Simulation summary

When Ti2PtGa in P4/mmm, No. 123 is calculated with DFT (r2SCAN), the hyperbolic bandwidth is 0.00 eV and the mean imaginary dielectric constant ε₂ due to interband transitions at wavelengths of 800 to 2500 nm is 50.
When amorphous B35C28N27H10 at 2.895 g/cm³ is calculated with DFT (r2SCAN) (remark: a learned potential made the glass), the static relative permittivity εr is 9.241.
We ran DFT (r2SCAN) on K3AgF4 in I4/mmm, No. 139 and found that its mn* parallel to the (001) plane is 0.61 m0 and its me* along c is 0.62 m0.
We ran DFT (r2SCAN) on Pt2GaS3 in Cm and found that its electronic density of states near the Fermi level (within about 0.4 eV) is 0.307 states/eV per atom.
When SrLaMn2Sn2 in P4mm, No. 99 is calculated with DFT (r2SCAN), the shear modulus G is 32 GPa and the Young's modulus E is 79 GPa.
When Sn in place of Si at the interface of NiSi2(111) on Si(111), type B (1.95×10¹⁴ per cm²) is calculated with hybrid DFT (HSE06) (remark: an idealized interface; the same calculation in r2SCAN failed its lab check), the n-type Schottky barrier ΦBn is 0.76 eV and the valence-band Schottky barrier is 0.39 eV.
When Ba3MoN4 in Pbca, No. 61 is calculated with DFT (r2SCAN), the calculated bandgap is 2.14 eV.
We ran r²SCAN+rVV10 on (NO2)(PO3) in P6_3/m, No. 176 and found that its formation energy from the elements is -0.92 eV per atom.
When TaCr8 in I4/mmm (+1.12% shear strain between [100] and [001]) is calculated with DFT (r2SCAN), the electronic density of states near the Fermi level (within about 0.2 eV) is 0.556 states/eV per atom, the ΔE vs. the undeformed cell is 0.419 meV per atom and the shear stress τ is 0.980 GPa.
We ran r²SCAN+rVV10 on Ba4SbS2 in Cmcm, No. 63 and found that its number of electrons per f.u. not assigned to any atom is 0.18.
We ran r²SCAN+rVV10 on the (0001) surface of Ru3Rh3Pt4Ge2 in P3m1 and found that its surface energy per unit area is 1.68 J/m^2.
We ran DFT (r2SCAN) on Sc3Ni4Si4 in Immm, No. 71 and found that its formation energy from the elements is -0.86 eV per atom.
When NbRuGe in P-6m2, No. 187 is calculated with PET-OMAD-S (machine-learned potential), the compression modulus is 208 GPa.
We ran DFT (r2SCAN) on V6RhSn in Pm-3, No. 200 and found that its Sn-site field-gradient asymmetry parameter is 0.00.
When InVF6 in R-3 is calculated with r²SCAN+U, the minimum vanadium–fluorine bond distance d_min is 1.94 Å and the minimum indium–fluorine bond distance d_min is 2.08 Å.
We ran r²SCAN with HSE06 band edges on a missing sulfur atom in chalcopyrite CuAlS2 and found that its number of unpaired electrons per defect of charge +2 is 0.00, its number of unpaired electrons per defect of charge 0 is 0.00 and its number of unpaired electrons per defect of charge -1 is 1.
When W3MoRh2 in Fmm2, No. 42 is calculated with PET-MAD-S 1.6 (machine-learned potential), the Hill-averaged shear modulus GH is 76.29 GPa, the polycrystalline Young's modulus (Hill) is 209.0 GPa, the Poisson's ratio νH in the Hill approximation is 0.370, the longitudinal wave speed cL in a polycrystal is 4.964 km/s, the vt (polycrystal) is 2.256 km/s and the Debye temperature from elastic wave velocities is 302.1 K.
We ran vdW-DF2 on KY(TeO3)2 in Pnma, No. 62 and found that its formation energy from the elements is -2.12 eV per atom.
We ran r²SCAN+rVV10 on a film of I4/mcm V5Si3(110) on I-42m Ag2BaGeS4(001), coincidence cell 2 (remark: this method failed a lab check: work of separation) and found that its work of separation is 2.39 J/m^2.
When Cu2ZnF8 in P2_1/c, No. 14 is calculated with DFT (r2SCAN), the average second-order on-site IFC of Cu atoms is 498 N/m, the average second-order on-site IFC of Zn atoms is 167 N/m and the average second-order on-site IFC of F atoms is 150 N/m.
When p-type conduction in RbAgF3 in I4/mcm, No. 140 is calculated with r²SCAN + SOC (remark: The undoped crystal's own electrons and holes change the coefficient by 10 μV/K or more up to 10²¹ per cm³ at 300 K, up to 10²¹ at 600 K and up to 10²¹ at 900 K, and the second set's often at heavier doping and lower temperature too. Those values, of which some even have their sign reversed, hang on the overlap, and on giving electrons and holes the same relaxation time. r2SCAN can close a real gap. HSE06 gives these bands no gap), the absolute Seebeck coefficient S(T = 300 K) at doping level N = 1e+18 cm⁻³ is -9 μV K⁻¹, the absolute Seebeck coefficient S(T = 300 K) at doping level N = 1e+19 cm⁻³ is -9 μV K⁻¹, the absolute Seebeck coefficient S(T = 300 K) at doping level N = 1e+20 cm⁻³ is -9 μV K⁻¹ and the absolute Seebeck coefficient S(T = 300 K) at doping level N = 1e+21 cm⁻³ is -2 μV K⁻¹.
We ran DFT (r2SCAN) on TeO3 in P6_322, No. 182 and found that its compression modulus is 161 GPa.
When La3O3S in R-3, No. 148 is calculated with DFT (r2SCAN), the mn* parallel to the (001) plane is 0.99 m0 and the me* along c is 1.3 m0.
We ran DFT (r2SCAN) on the Ca2YAu3 (010) surface in Cmmm, No. 65 (outermost layer Ca, subsurface Au) and found that its surface relaxation Δz of the outer Ca atoms (relative to the slab center, outward positive) is -0.02 Å.
We ran r²SCAN+rVV10 on SbF4 in P2_1/c, No. 14 and found that its conduction-band density-of-states effective mass is 1.4 m0, its Nc at 300 K is 3.9e+19 cm^-3, its ΔE to next CB is 0.12 eV, its hole eff. mass is 4.9 m0, its hole density-of-states effective mass is 4.6 m0 and its effective density of states in the valence band at 300 K is 2.5e+20 cm^-3.
We ran r²SCAN+rVV10 on In2GaNpCl6 in R3, No. 146 and found that its Np-projected spin moment magnitude from a calculation with spin-orbit coupling is 3.53 μB and its total spin moment (SOC included) is 3.88 μB per formula unit.
When RbC10 in Im-3, No. 204 is calculated with DFT (r2SCAN), the conduction-band density-of-states effective mass is 7.6 m0, the Nc at 300 K is 5.3e+20 cm^-3, the ΔE to next CB is 0.00 eV, the hole eff. mass is 2.2 m0, the hole density-of-states effective mass is 5.2 m0 and the effective density of states in the valence band at 300 K is 2.9e+20 cm^-3.
When p-type conduction in CaBi2F12 in P-1, No. 2 is calculated with r²SCAN + SOC (remark: The holes are so heavy that they may hop rather than move in bands, which the calculation assumes), the (S²σ/τ)_max at T = 300 K is 5.0 ×10¹⁰ W/(m K² s).
When Ga4AlBN4Sb2 in Cm, No. 8 is calculated with DFT-PBEsol, the formation energy from the elements is -0.11 eV per atom.
Experiment gives unstrained Y2O3 (Ia-3) an electronic permittivity of 3.7 (from n squared) and a refractive index of 1.86 (at 4000 nm). We ran DFT (LDA) on A-type Y2O3 (+2.4% biaxial strain in the (0001) plane, other dimensions held) and found that its average high-frequency dielectric constant is 4.473, its polarization-averaged long-wavelength refractive index is 2.115 and its ne − no is -0.031.
When Ir5GaAl4 in P4/mmm, No. 123 is calculated with DFT-PBEsol, the compression modulus is 246 GPa.
We ran DFT (r2SCAN) on BaIr4In12 in Im-3m, No. 229 and found that its minimum iridium–indium bond distance d_min is 2.58 Å and its minimum barium–indium bond distance d_min is 3.78 Å.